nitratine (NaNO₃); r2SCAN; formation energy per atom: -1.0 eV/atom; vs experimental value: formation enthalpy = -467.9 kJ/mol (298 K)
ZrNiGa [P6̄2m, No. 189]; r2SCAN; formation energy per atom: -0.7 eV/atom